Computed values

Crystal, Symmetry, Method, Remark, Result
Hf₄Ru₇As₆, Amm2, r²SCAN, -, magnetic moment 0.00 μB per formula unit
CaMg₄O₅, R-3m, r²SCAN, -, magnetic moment 0.00 μB per formula unit
Ti₄Cu₂O, Fd-3m, r²SCAN, the magnetic order is undecided, net moment 2.21 μB/formula unit
TiBeC, P-6m2, r²SCAN, -, total magnetic moment 0.00 μB per formula unit